## α-quartz SiO2 in P3_221, potassium–carbon defect pair (K_i–C_O)
HSE results
remark: C_O–K_i(+3) may not be converged; the host may rearrange around C_O–K_i(+3)
E_b (> 0 is attractive) for Fermi level at the valence band maximum: -1.11 eV

## rutile SnO2 in P4_2/mnm, vacancy–fluorine defect pair (VSn–FO)
r²SCAN results
remark: F_O–v_Sn can rearrange into a lower defect; v_Sn can rearrange into a lower defect
E_b (> 0 is attractive) for (F_O–Va_Sn)⁻² formed from F_O⁺¹ + Va_Sn⁻³: 2.42 eV

## monoclinic HfO2, indium–indium defect pair (InHf–InHf)
PBE0 results
E_b (> 0 is attractive) for (In_Hf–In_Hf)⁰ formed from In_Hf⁰ + In_Hf⁰: 1.29 eV
E_b (> 0 is attractive) for (In_Hf–In_Hf)⁻² formed from In_Hf⁻¹ + In_Hf⁻¹: -0.17 eV

## α-Al2O3 in R-3c, N on O's site next to a vacancy of Al
HSE results
remark: N_O–v_Al can rearrange into a lower defect; v_Al can rearrange into a lower defect
E_b (> 0 is attractive) for (N_O–Va_Al)⁰ formed from N_O⁰ + Va_Al⁰: 3.69 eV
E_b (> 0 is attractive) for (N_O–Va_Al)⁻¹ formed from N_O⁰ + Va_Al⁻¹: 2.70 eV
E_b (> 0 is attractive) for (N_O–Va_Al)⁻³ formed from N_O⁰ + Va_Al⁻³: 0.19 eV

## cubic GaP, zinc–magnesium defect pair (ZnGa–MgGa)
HSE results
E_b (> 0 is attractive) for Fermi level at the valence band maximum: 0.04 eV
E_b (> 0 is attractive) for Fermi level in the middle of the gap: -0.35 eV
E_b (> 0 is attractive) for Fermi level at the conduction band minimum: -0.35 eV
E_b (> 0 is attractive) for neutral pair from neutral constituents: 0.04 eV

## cuprite Cu2O, zinc–chlorine defect pair (ZnCu–ClO)
r²SCAN results
remark: the host may rearrange around Cl_O–Zn_Cu(-1); the host may rearrange around Cl_O(-1)
E_b (> 0 is attractive) for (Cl_O–Zn_Cu)⁻¹ formed from Cl_O⁻¹ + Zn_Cu⁰: 0.78 eV

## ZrSiO4 in I4_1/amd, phosphorus–lanthanum defect pair (PSi–LaZr)
HSE results
E_b (> 0 is attractive) for (La_Zr–P_Si)⁺¹ formed from La_Zr⁰ + P_Si⁺¹: 0.26 eV
E_b (> 0 is attractive) for (La_Zr–P_Si)⁰ formed from La_Zr⁻¹ + P_Si⁺¹: 0.49 eV
E_b (> 0 is attractive) for (La_Zr–P_Si)⁻² formed from La_Zr⁻¹ + P_Si⁻¹: 0.10 eV

## w-AlN, vacancy–scandium defect pair (VN–ScAl)
HSE results
E_b (> 0 is attractive) for Fermi level at the valence band maximum: 0.25 eV
E_b (> 0 is attractive) for Fermi level in the middle of the gap: 0.42 eV
E_b (> 0 is attractive) for Fermi level at the conduction band minimum: 1.83 eV
E_b (> 0 is attractive) for neutral pair from neutral constituents: 1.03 eV

## rock salt MgO, nitrogen–fluorine defect pair (NO–FO)
PBE0 results
E_b (> 0 is attractive) for (F_O–N_O)⁺² formed from F_O⁺¹ + N_O⁺¹: -0.38 eV
E_b (> 0 is attractive) for (F_O–N_O)⁺¹ formed from F_O⁺¹ + N_O⁰: 0.08 eV
E_b (> 0 is attractive) for (F_O–N_O)⁰ formed from F_O⁺¹ + N_O⁻¹: 0.54 eV

## zinc blende ZnSe, vacancy–lithium defect pair (VZn–LiZn)
HSE results
remark: Li_Zn–v_Zn can rearrange into a lower defect
E_b (> 0 is attractive) for (Li_Zn–Va_Zn)⁻¹ formed from Li_Zn⁻¹ + Va_Zn⁰: 0.38 eV
E_b (> 0 is attractive) for (Li_Zn–Va_Zn)⁻² formed from Li_Zn⁻¹ + Va_Zn⁻¹: -0.17 eV
E_b (> 0 is attractive) for (Li_Zn–Va_Zn)⁻³ formed from Li_Zn⁻¹ + Va_Zn⁻²: -0.85 eV

## diamond cubic Si, phosphorus–gold defect pair (PSi–AuSi)
r²SCAN results
E_b (> 0 is attractive) for (Au_Si–P_Si)⁺¹ formed from Au_Si⁰ + P_Si⁺¹: 0.54 eV
E_b (> 0 is attractive) for (Au_Si–P_Si)⁰ formed from Au_Si⁻¹ + P_Si⁺¹: 0.92 eV

## tetragonal SnO, sodium–fluorine defect pair (NaSn–FO)
r²SCAN results
E_b (> 0 is attractive) for (F_O–Na_Sn)⁰ formed from F_O⁺¹ + Na_Sn⁻¹: 0.55 eV